1. cubic intermetallic NbPtNi4 (F-43m): r²SCAN unit cell volume 291.2 Å³, number of formula units Z 4